| formula | space group | method | result |
|---|---|---|---|
| LiCuHgSiS4 | I-4 | HSE06 | unit-cell volume 319.8 Å³; number of formula units Z 2 |
| trigonal Sr2PbF6 | #164 | r2SCAN | unit-cell volume 149.0 Å³; number of atoms in the cell 9; volume per atom 16.56 Å³ |
| trigonal LiMo3S6 | #164 | GFN1-xTB (tight binding) | unit-cell volume 162.1 Å³; number of formula units Z 1 |
| orthorhombic Mg2VO3 | #71 | r2SCAN+U | unit-cell volume (12 atoms) 114.8 Å³ |
| AgAu2Pb | Cmc21 | WC | unit-cell volume (16 atoms) 318.7 Å³ |
| orthorhombic Al2OSe2 | #44 | PBEsol | unit-cell volume 224.6 Å³; number of formula units Z 2 |
| tetragonal MoMnAs | #129 | r2SCAN | unit-cell volume (Z = 2) 93.42 Å³; volume per atom 15.57 Å³ |
| NiGe2 | Cmce | PBEsol | unit-cell volume (Z = 8) 352.6 Å³ |
| cubic Tl3VSe4 | #217 | HSE06 | unit-cell volume (16 atoms) 486.9 Å³; volume per atom 30.43 Å³ |
| rhombohedral ordered Cd0.25Mg0.75S0.25Te0.75 | #160 | PET-MAD-S 1.6 (machine-learned potential) | unit-cell volume (hexagonal axes, 24 atoms) 745.1 Å³; volume per atom 31.05 Å³ |
| orthorhombic SrGa4O7 | #31 | r2SCAN | unit-cell volume (24 atoms) 339.1 Å³; volume per atom 14.13 Å³ |
| monoclinic K2Ge2TaNbO10 | #7 | r2SCAN | unit-cell volume 993.9 Å³; number of formula units Z 4; volume per atom 15.53 Å³ |